First-principles data

Within DFT-r2SCAN, potassium hydrogen disilicate (KSi2O4(OH)) [C2/m, #12] is found to have an energy above hull of 0.0 meV/atom, a cohesive energy of 5.55 eV/atom and a density of 2.37 g/cm³. As measured, KSi2O4(OH) (phase not stated) has a density of 2.417 g/cm³ (orthorhombic).
Within r²SCAN+rVV10, Ba7Bi4O [C2/m] is found to have a nearest neighbours (Ba–O) of 2.40 Å and a nearest neighbours (Ba–Bi) of 3.38 Å.